Computed values

[r2SCAN] monoclinic La2Y2Co (C2/m, monoclinic): 3d orbital population per Co atom (occupied states) = 7.9, occupied Co 3d band centre relative to EF = -1.85 eV